Calculated properties

HSE06 gives Ca₂MnNbO₆ (P2₁/c, no. 14) a high-frequency dielectric constant ε∞ of 4.81, a refractive index n of 2.19, a birefringence of 0.080, a reflectance in the transparent region below the gap of 0.140 and an electronic contribution to the polarizability of 15.6 Å³ per formula unit. r2SCAN gives MgFeRhPt (F-43m) a density of electronic states g(E) within roughly 0.4 eV on either side of the Fermi level of 0.668 states/eV per atom, a spin polarisation near the Fermi level of -62.26 % and a largest atomic spin magnetic moment of 3.524 Bohr magnetons. PBEsol gives ordered Mg₀.₇₅Zn₀.₂₅O (P6̄m2, no. 187) (+3% strain applied along the [112̄0] axis) (remark: without LO-TO splitting) a top zone-centre optical mode of 578 1/cm. r2SCAN predicts that HfMo₄ (C2/m, no. 12) has a hafnium electric field gradient (Vzz) of 8.91 ×10²¹ V/m², a Hf quadrupolar asymmetry parameter ηQ of 0.01, an abs(CQ) for Hf of 726 MHz and a Hf NQR frequency ν_NQR (highest line) of 156 MHz. r2SCAN predicts that KRbAg₂O₄ (Amm2, no. 38) (at 10 GPa) has a lowest q = 0 optical phonon frequency ν_opt (minus sign if imaginary) of -76.37 1/cm, an average electronic part of the relative permittivity of 4.830 and a polarization-averaged long-wavelength refractive index of 2.198. r2SCAN gives Ba4VN4 (P-1) a stiffness coefficient c44 of 21.3 GPa, a stiffness coefficient c55 of 29.3 GPa, a stiffness coefficient c66 of 20.0 GPa, a stiffness coefficient c14 of -6.4 GPa, a stiffness coefficient c15 of 2.5 GPa and a stiffness coefficient c16 of -3.9 GPa. r2SCAN predicts that Co₂Ni₃P₃ (I4/mmm, no. 139) has a bulk modulus K of 192 GPa. HSE06 predicts that the Na-Mg pair (Na_{Cu}–Mg_{Cu}) in cuprite dicopper oxide (remark: shallow levels aren't counted) has a highest charge state in which the defect is stable of 1 e. r2SCAN gives LiSi₂P₃ (Imm2, no. 44) a lowest q = 0 optical phonon frequency ν_opt (minus sign if imaginary) of 103.5 1/cm. PET-MAD-S 1.6 (machine-learned potential) gives Hg₈S₃Se₄Te (P4/mmm, no. 123) a bulk modulus K of 57 GPa. PBEsol predicts that La4N2O3 (C2/m) has a lowest q = 0 optical phonon frequency ν_opt (minus sign if imaginary) of 67.39 1/cm, an average electronic part of the relative permittivity of 5.854 and a polarization-averaged long-wavelength refractive index of 2.420. SevenNet-l3i5 (machine-learned potential) predicts that inverse Heusler Mn₂RuSn ((111) biaxial strain, ε = -1.5%) has a lowest q = 0 optical phonon frequency ν_opt (minus sign if imaginary) of 130.6 1/cm. r²SCAN+rVV10 gives a VS₂ contact to ML BiOI an unrelaxed interfacial cleavage energy of 0.264 J m⁻², a vertical distance between the monolayer and the surface of 3.378 Å and a work function Φ of the contact of 5.674 eV. r²SCAN+U gives Rb₃U₂PuO₉ (P3m1, no. 156) an electron occupation of the 4p subshell per rubidium atom of 5.9, an occupied Rb 4p band center relative to the valence band maximum of -9.76 eV, an electron occupation of the 6d subshell per uranium atom of 1.7, an occupied U 6d band center relative to the valence band maximum of -3.74 eV, an electron occupation of the 5f subshell per uranium atom of 2.5 and an occupied U 5f band center relative to the valence band maximum of -2.13 eV. r2SCAN predicts that Zr3FeIr2Ga2Al (Cm) has a logarithmic derivative of the magnetic moment with respect to volume of 1.59 and a bulk modulus of 158 GPa. a search for other structures (r²SCAN, from learned potentials' guesses) predicts that AgSbS2 (R-3m) has a ΔE from this crystal to the lowest-energy alternative found by structure search of -37 meV atom⁻¹. r²SCAN+rVV10 gives Cs₂Rb₃AgCl₆ (C2/m, no. 12) an electron occupation of the 3p subshell per chlorine atom of 5.8 and an occupied Cl 3p band center relative to the valence band maximum of -1.59 eV. r2SCAN gives Mg3Ag7Zn2 (I4/mmm) an unscreened Drude plasma frequency ħω_p of 8.08 eV, a smallest principal value of unscreened ħω_p of 8.00 eV, a lowest plasmon frequency of 8.37 eV, a negative of the ratio of the real to the imaginary part of the permittivity at 633 nm of 1.9, a percentage of solar radiation absorbed by an opaque slab of 16 % and a luminous transmittance T_lum for a 10 nm thin film of 35 %. HSE06 predicts that NiAsSe (P2₁/c, no. 14) has a computed single-spin-channel band gap of 1.08 eV. r2SCAN gives Hf2Au2Al (Cmmm) an aluminum electric field gradient (Vzz) of 1.59 ×10²¹ V/m² and an Al quadrupolar asymmetry parameter ηQ of 0.02. r²SCAN+rVV10 predicts that Na₃TaSeS₃ (R3m, no. 160) has a V/N of 41 A^3/atom. r2SCAN gives Y₃Co₂Pb₃ (C2/m, no. 12) a mass per unit volume of 8.915 g cm⁻³, an average nearest-neighbor distance of 2.785 Å, an a-axis lattice constant of 17.21 Å, a lattice parameter b of 4.330 Å, a c of 5.112 Å and a conventional unit-cell parameter β of 100.2 degrees. r²SCAN + spin-orbit coupling gives holes in Ba3(AsO4)2 (R-3m) a maximum PF/τ at 300 K of 12 ×10¹⁰ W/(m K² s), a maximum PF/τ at 600 K of 16 ×10¹⁰ W/(m K² s) and a maximum PF/τ at 900 K of 15 ×10¹⁰ W/(m K² s). r²SCAN+rVV10 shifted to the HSE06 gap gives ZnAu₂F₈ (C2/m, no. 12) a threshold energy for direct absorption of 1 per micrometer of 3.84 eV, a computed optical absorption onset relative to Eg of 0.30 eV, a threshold energy for direct absorption of 10 per micrometer of 5.52 eV, a linear absorption coefficient (direct transitions, 589 nm) of 0.00 per μm and an ideal solar cell efficiency for a 0.5 μm thick absorber with direct absorption only of 0.3 %.